{"formula": "LiSbTe2", "sg": "R-3m, no. 166", "xc": "DFT (PBEsol)", "G_VRH [GPa]": 21.77, "VRH-averaged elastic modulus E [GPa]": 54.14, "elastic stiffness c11 [GPa]": 71.73, "elastic stiffness c12 [GPa]": 19.67, "elastic stiffness c13 [GPa]": 21.89}
{"formula": "SrPd4Ag2", "sg": "I4/mmm, no. 139", "xc": "r2SCAN meta-GGA", "Sr 4d projected DOS at the Fermi level (states/eV per Sr atom)": 0.22, "Pd 4d projected DOS at the Fermi level (states/eV per Pd atom)": 0.25, "Ag 4d projected DOS at the Fermi level (states/eV per Ag atom)": 0.045}
{"formula": "Ta8CN7", "sg": "Fm-3m, no. 225", "xc": "r2SCAN meta-GGA", "second-highest principal plasma energy divided by the highest": 1, "flat-surface absorptance averaged over the solar spectrum [%]": 12, "visible light transmittance of a film 10 nm thick [%]": 25, "−ε′/ε″ (633 nm)": 2.67, "R(633 nm) [%]": 88, "polarization contrast in reflectance at 633 nm [points]": 0}
{"formula": "C16H20CuN14", "sg": "P-1, no. 2", "xc": "r²SCAN+rVV10", "heat of formation [eV atom⁻¹]": 0.01}
{"formula": "Hf2SnPtSe8", "sg": "P2/m, no. 10", "xc": "r²SCAN+rVV10", "heat of formation [eV atom⁻¹]": -0.91}
{"formula": "Na3LiNp2Se6", "sg": "C2/m, no. 12", "xc": "r²SCAN+rVV10", "valence-band hole effective mass at an angle of 3° to c [m_0]": 7.9, "effective hole mass parallel to b [m_0]": 11, "hole effective mass at 3° from the normal to the bc plane [m_0]": 12}
{"formula": "RhNb3S6", "sg": "P6322, no. 182", "xc": "r2SCAN meta-GGA", "EFG Vzz (Rh) [×10²¹ V/m²]": -1.35, "Rh quadrupolar asymmetry parameter ηQ": 0.00, "EFG Vzz (S) [×10²¹ V/m²]": 6.69, "S quadrupolar asymmetry parameter ηQ": 0.24, "abs(CQ) for S [MHz]": 11.2, "highest ν_NQR(S) [MHz]": 5.67}
{"formula": "Zr4Co2In4Ga", "sg": "P2/m, no. 10", "xc": "r2SCAN meta-GGA", "elastic shear modulus [GPa]": 63, "Young's modulus E [GPa]": 156}